| Formula | Space group | Theory | Cell volume V (Z = 1) [Å³] |
|---|---|---|---|
| tetragonal VPd6Ga | P4/mmm | DFT (r2SCAN) | 116.7 |